First-principles data

BiOF (space group Pbcm); r²SCAN; total spin moment per formula unit 0.00 μB
V2Se5 (space group P21/m); HSE06+D3(BJ) (remark: another spin order may be lower); total magnetic moment 1.26 μB per formula unit
PdCuCs2Cl6 (space group I4/mmm); r²SCAN+rVV10; magnetic moment 0.59 μB per formula unit
B4As3P (space group I-42m); HSE; total magnetic moment per formula unit 0.00 μB
Y6Cs3Sb2AsTe6 (space group P-31m); r²SCAN+rVV10; net moment per formula unit 0.00 μB
Sr3Fe2W2O12 (space group P-4); r²SCAN+U; total magnetic moment 0.00 μB/formula unit
La3Ru2Sn3 (space group Cmcm); r²SCAN; magnetic moment 0.00 μB/formula unit
MnSnO3 (space group R3c); r²SCAN+U; net magnetic moment 0.00 μB/formula unit
AmGd6O12 (space group R-3); r²SCAN; net magnetic moment per f.u. 0.00 μB
VMg2Se4F (space group Pm); r²SCAN+rVV10 (remark: the magnetic order is undecided); net magnetic moment 1.02 μB/formula unit
HgCsCl3 (space group I4/mmm); r²SCAN+rVV10; total magnetic moment per formula unit 0.00 μB
SnNi2CaAs (space group I4mm); r²SCAN; magnetic moment per formula unit 0.00 μB